DFT results

Crystal & Symmetry & Method & Worst-axis resistivity scaling figure of merit ρ$_{0}$ × λ [×10⁻¹⁶ Ω m²] \\
\hline
Sr3Ag3Zn2 & Cmcm & r2SCAN meta-GGA & 31.8 \\